crystal  space group  functional  conventional cell volume [Å³]  number of atoms in the cell  volume per atom [Å³]
MgCuAs  P4/nmm  GGA-PBEsol  97.38  6  16.23